Simulation summary

LDA run on CsAu2Br3 (Cmcm) finished: unit-cell volume (Z = 4) = 712.5 Å³
PET-OMat-S+D3(BJ) (machine-learned potential) run on Al3As2N (#36) finished: volume of the conventional unit cell = 419.5 Å³, number of formula units Z = 4, volume per atom = 17.48 Å³
r²SCAN+rVV10 run on CaIn2Sb2 (P63/mmc) finished: volume of the conventional unit cell (10 atoms) = 317.1 Å³, volume per atom = 31.71 Å³
PET-OMat-S (machine-learned potential) run on NiRu (R-3m) finished: volume of the conventional unit cell (hexagonal axes) = 74.77 Å³, number of formula units Z = 3
r²SCAN run on tantalum cobalt boride (TaCo4B2) (#65) finished: unit cell volume (Z = 2) = 138.0 Å³, volume per atom = 9.860 Å³
HSE03 run on intermetallic MoCr7 (#139) finished: unit-cell volume (16 atoms) = 187.6 Å³
r²SCAN run on Co3GeSb5 (#10) finished: volume of the unit cell (Z = 2) = 349.2 Å³
r²SCAN+SOC run on intermetallic Ca2AgSn (#123) finished: unit cell volume = 105.7 Å³, number of formula units Z = 1, volume per atom = 26.44 Å³
rigid-ion Morse (force field) run on Mg5Zn7Ge6O24 (P1) finished: unit-cell volume = 561.4 Å³, number of formula units Z = 1
r²SCAN run on RuIr2ZnGa2Ge2 (Pnna) finished: unit cell volume (Z = 4) = 479.4 Å³
GFN1-xTB (tight binding) run on Ga5P2As2Sb (R3m) finished: unit cell volume (hexagonal axes) = 729.4 Å³, number of formula units Z = 3, volume per atom = 24.31 Å³
r²SCAN run on intermetallic Pt2AuZn6 (#12) finished: cell volume (18 atoms) = 259.5 Å³